Computed values

intermetallic VMo4Al (space group C2/m, #12); DFT-r2SCAN; unit cell volume: 180.8 Å³; number of formula units Z: 2